DFT results

WZ gallium(III) arsenide, gap: HSE06, wavelength: 1550, height: 310 | r²SCAN with the gap of HSE06, with independent particles | highest principal refractive index at 1550 nm 3.29
GaGeTe in R-3m | r²SCAN+rVV10 with the gap of HSE06, with independent particles | highest principal refractive index at 1550 nm 3.34